hexagonal ZnPtHf in P-62m, No. 189 was studied in r²SCAN, where its calculated band gap equals 0.00 eV.
Within r2SCAN+rVV10 with HSE06 band edges, a S interstitial in Janus SnSeS (in the growth that favours it most) (remark: further charges may be stable) is found to have a formation energy with Fermi level at valence band top (charge +2) of -0.19 eV, a formation energy with Fermi level at valence band top (charge +1) of 0.55 eV and a formation energy with Fermi level at valence band top (charge 0) of 0.96 eV.
Within r²SCAN, monoclinic VTiMnSe2S2 in Cm, No. 8 is found to have an energy above hull of 0.0 meV/atom, a cohesive energy of 4.63 eV/atom and a density of 4.64 g/cm³.
monoclinic C17H17ClIN3O in Cc, No. 9 was studied in r2SCAN+rVV10 shifted to the HSE06 gap, where its refractive index at 589 nm (at 35° from c) equals 1.71, its refractive index at 589 nm (along b) equals 1.80 and its refractive index at 589 nm (at 10° from a) equals 1.87.
Within r²SCAN, cubic Ag5La in F-43m, No. 216 is found to have a density of 9.170 g/cm³, a mean distance to the nearest neighbour of 2.935 Å, a lattice constant a of 7.890 Å and a mean distance from the La site to its 16 nearest neighbours of 3.309 Å.
Within r²SCAN, monoclinic Ga5Au2Mg5 in C2/m, No. 12 is found to have a width of hyperbolic range of 0.00 eV and a mean interband ε2 from 800 to 2500 nm of 44.
cubic InTi3O in Pm-3m, No. 221 was studied in r²SCAN, where its density equals 6.14 g/cm³, its energy above competing phases equals 52 meV/atom, its cohesive energy equals 5.10 eV/atom and its states at Fermi level equals 0.64 per eV per atom.
Zr at the Sc position in orthorhombic ScCuSrSe2S in Cmcm, No. 63 (in the growth that favours it most) was studied in r2SCAN with HSE06 band edges (remark: further charges may be stable), where its formation energy with Fermi level at valence band top (charge +1) equals -0.80 eV and its formation energy with Fermi level at valence band top (charge -1) equals 2.66 eV.
P at the S position in 6H-ZnS in P63mc, No. 186 (site 2b at 1/3 2/3 0.29) was studied in r2SCAN with HSE06 band edges, where its transition level above valence band (0/-1) equals 1.00 eV and its transition level below conduction band (0/-1) equals 2.40 eV. In the lab, ZnS (phase not stated) shows a defect level above the valence band of 550 meV (for P, acceptor).
rhombohedral Pb2Sn2SSeTe2 in R3m, No. 160 was studied in PBEsol, where its formation energy equals -0.40 eV/atom.
Within r²SCAN, rhombohedral Zn9Ti2Sc in R-3m, No. 166 is found to have a bulk modulus of 107 GPa.
Within r2SCAN+U, a random alloy of Co0.75Zn0.25PtF6 in R-3 is found to have a volume of 12.3 Å³/atom.